Task: estimate the GGA-PBEsol result for LaAuCuSn2 (space group P4/nmm).
Answer: unit cell volume (10 atoms) 221.3 Å³ and volume per atom 22.13 Å³

Q: What does GGA-PBEsol give for orthorhombic ordered Sr0.5Ca0.5Mg2AsP (space group Cmmm, no. 65)?
A: The conventional cell volume (20 atoms) is 447.5 Å³ and the volume per atom is 22.38 Å³.

Task: estimate the MACE-MPA-0 (machine-learned potential) result for Ti2Ru3Bi2 (space group R3m).
Answer: volume of the conventional unit cell (hexagonal axes, 21 atoms) 375.5 Å³ and volume per atom 17.88 Å³

Task: estimate the LDA result for KTl3Br4 (space group Pm-3m).
Answer: unit cell volume 263.4 Å³ and number of atoms in the cell 8

Q: What does r²SCAN give for monoclinic SrOsO3 (space group C2/m, no. 12)?
A: The cell volume (20 atoms) is 306.8 Å³.

Q: What does MACE-MPA-0 (machine-learned potential) give for cubic Sr2RuSnO6 (space group Fm-3m, no. 225)?
A: The cell volume V is 533.6 Å³, the number of formula units Z is 4 and the volume per atom is 13.34 Å³.

Q: What does r2SCAN+rVV10 give for rhombohedral ZrTaV2Se6 (space group R-3, no. 148)?
A: The unit-cell volume (hexagonal axes, 30 atoms) is 646.5 Å³.

Task: estimate the r2SCAN+D4+SOC result for rhombohedral LaOH (space group R-3m, no. 166).
Answer: cell volume (hexagonal axes) 280.2 Å³ and number of atoms in the cell 18

Task: estimate the r2SCAN+rVV10 result for trigonal HfAs2S2 (space group P-3m1, no. 164).
Answer: unit-cell volume 118.0 Å³, number of atoms in the cell 5 and volume per atom 23.61 Å³

Task: estimate the SevenNet-l3i5 (machine-learned potential) result for diamond-cubic Ge (space group Fd-3m).
Answer: unit cell volume 190.0 Å³ and number of atoms in the cell 8

Task: estimate the MACE-MPA-0 (machine-learned potential) result for SrCa3Pt4Ga2 (space group C2).
Answer: cell volume 445.0 Å³ and number of atoms in the cell 20

Q: What does HSEsol give for trigonal Mo2Al (space group P-3m1, no. 164)?
A: The conventional cell volume (3 atoms) is 44.64 Å³.

Task: estimate the HSE06 result for CrVO4-type InPO4.
Answer: unit-cell volume 294.2 Å³ and number of formula units Z 4

Q: What does MACE-MPA-0 (machine-learned potential) give for tetragonal ZrTiNi2Ge4 (space group P4mm, no. 99)?
A: The unit cell volume is 125.2 Å³, the number of formula units Z is 1 and the volume per atom is 15.65 Å³.

Q: What does rev-vdW-DF2 give for ZnInGaTe4 (space group I-4)?
A: The unit-cell volume (14 atoms) is 459.6 Å³ and the volume per atom is 32.83 Å³.

Q: What does r²SCAN give for cubic Na6PdF8 (space group Fm-3m, no. 225)?
A: The volume of the unit cell is 789.6 Å³ and the number of formula units Z is 4.

Q: What does r²SCAN give for rhombohedral V2Ni3Si (space group R-3m, no. 166)?
A: The conventional cell volume (hexagonal axes, 54 atoms) is 631.8 Å³ and the volume per atom is 11.70 Å³.

Task: estimate the HSEsol result for stannite Cu2ZnSiTe4 (space group I-42m, no. 121).
Answer: cell volume (16 atoms) 415.5 Å³ and volume per atom 25.97 Å³

Task: estimate the r2SCAN+rVV10 result for MgIrAl2 (space group Fm-3m).
Answer: unit-cell volume (Z = 4) 233.0 Å³ and volume per atom 14.56 Å³

Task: estimate the GGA-PBEsol result for rhombohedral GeZnSi2O6 (space group R3, no. 146).
Answer: unit cell volume (hexagonal axes) 367.7 Å³ and number of formula units Z 3

Q: What does MACE-MPA-0 (machine-learned potential) give for Ti2Al (space group Cmcm)?
A: The unit-cell volume (Z = 4) is 198.2 Å³ and the volume per atom is 16.51 Å³.

Task: estimate the vdW-DF-cx result for wurtzite InN.
Answer: conventional cell volume 62.51 Å³ and number of atoms in the cell 4

Task: estimate the PET-OMat-S (machine-learned potential) result for tetragonal ordered Mn3Sn0.5Ge0.5C (space group P4/mmm, no. 123).
Answer: cell volume V (10 atoms) 114.3 Å³

Q: What does GGA-PBEsol give for tetragonal Ba2TiPbO6 (space group P4/mmm, no. 123)?
A: The volume of the unit cell is 141.4 Å³, the number of formula units Z is 1 and the volume per atom is 14.14 Å³.

Task: estimate the PET-OMat-S (machine-learned potential) result for monoclinic WTiNb2O8 (space group Pm, no. 6).
Answer: volume of the conventional unit cell 143.1 Å³ and number of formula units Z 1

Q: What does GGA-PBEsol give for monoclinic ZrHfMoSi6 (space group P2, no. 3)?
A: The conventional cell volume is 135.1 Å³ and the number of atoms in the cell is 9.

Task: estimate the MACE-MPA-0 (machine-learned potential) result for W2C (space group Pbcn).
Answer: volume of the conventional unit cell (12 atoms) 152.5 Å³

Q: What does vdW-DF-cx give for Ca7Sb3O2 (space group Cmmm)?
A: The unit-cell volume is 554.6 Å³, the number of atoms in the cell is 24 and the volume per atom is 23.11 Å³.

Task: estimate the GGA-PBE result for hexagonal Sc3Ti2Si3 (space group P63/mcm, no. 193).
Answer: unit cell volume 283.2 Å³, number of formula units Z 2 and volume per atom 17.70 Å³

Task: estimate the GGA-PBEsol result for hexagonal TiB2.
Answer: cell volume (Z = 1) 25.15 Å³ and volume per atom 8.382 Å³

Q: What does SevenNet-l3i5 (machine-learned potential) give for cubic MgZrRuSn (space group F-43m, no. 216)?
A: The unit cell volume is 307.9 Å³, the number of atoms in the cell is 16 and the volume per atom is 19.25 Å³.

Q: What does r²SCAN give for GdIn2 (space group P6/mmm)?
A: The unit cell volume is 76.71 Å³ and the number of atoms in the cell is 3.